revPBE gives rhombohedral TiF3 (space group R-3c) a unit cell volume (hexagonal axes, Z = 6) of 377.8 Å³.